First-principles data

crystal	space group	method	result
SrZr2N3	Immm	DFT-r2SCAN	average Bader volume per Sr atom 17.7 Å3; average Bader volume per Zr atom 12.4 Å3; average Bader volume per N atom 16.0 Å3
L21 Pd2HfGa	-	vdW-DF3-opt2	heat of formation -0.73 eV/atom
BaTaRuAs2	I-4m2	DFT-r2SCAN	unscreened intraband plasma energy 2.92 eV; lowest principal unscreened plasma frequency 1.14 eV; lowest plasmon energy 12.01 eV; absorptance averaged over the solar spectrum in the opaque limit 57 %; visible light transmission (VLT) through a 10 nm film 37 %; hyperbolic window width 0.00 eV
CrAu8In2	Immm	DFT-r2SCAN	average partial charge on chromium by Bader partitioning 1.03 e; average partial charge on gold by Bader partitioning -0.36 e; average partial charge on indium by Bader partitioning 0.93 e